Within PBEsol+SOC, K2PdC2 (P-3m1) (on the lattice of Rb2PdC2) (remark: doubtful) is found to have a direction-averaged hole mass mh (harmonic mean) of 0.721 m₀.

K2SrC2O6 (R-3m, #166) was studied in DFT-r2SCAN (remark: doubtful), where its direction-averaged hole mass mh (harmonic mean) equals 2.620 m₀.

PbGeSeTe (R3m, #160) was studied in DFT (LDA), where its direction-averaged hole mass mh (harmonic mean) equals 0.098 m₀.

Within GFN1-xTB (tight binding), Si2GeN4 (P21/m) (+2.4% biaxial strain in the (100) plane, other dimensions held) is found to have a direction-averaged hole mass mh (harmonic mean) of 2.212 m₀, an E_strained − E_unstrained of 16.46 meV/atom and an average in-plane stress (tensile positive) of 8.816 GPa.

Within r²SCAN+D3(BJ), rock-salt SrSe (Fm-3m) (-0.8% uniaxial strain along [110]) is found to have a direction-averaged hole mass mh (harmonic mean) of 0.466 m₀, an E_strained − E_unstrained of 0.539 meV/atom and a uniaxial normal stress (compression negative) of -0.537 GPa.

Within DFT-PBE, CaZnSe2 (P3m1, #156) is found to have a direction-averaged hole mass mh (harmonic mean) of 0.665 m₀.

Within DFT-PBEsol, ordered Ga0.25Al0.75N (I-42m, #121) (remark: doubtful) is found to have a direction-averaged hole mass mh (harmonic mean) of 0.609 m₀.

Within MS2, zinc telluride (ZnTe) (F-43m, #216) is found to have a direction-averaged hole mass mh (harmonic mean) of 0.212 m₀. As measured, it has a hole mass of 0.6 m_e (300 K).

BN (P-6m2) was studied in non-SCC DFTB+LJ (tight binding) (remark: doubtful), where its direction-averaged hole mass mh (harmonic mean) equals 0.967 m₀.

antifluorite sodium sulfide was studied in DFT-r2SCAN (remark: doubtful), where its direction-averaged hole mass mh (harmonic mean) equals 1.105 m₀.

Ba2AsCl (R-3m) was studied in DFT-PBEsol (remark: doubtful), where its direction-averaged hole mass mh (harmonic mean) equals 1.160 m₀.

Within GLLB-SC, sodium disilicate (Na2Si2O5) (Ccc2, #37) (+1% biaxial strain in the (001) plane) (remark: doubtful) is found to have a direction-averaged hole mass mh (harmonic mean) of 5.106 m₀.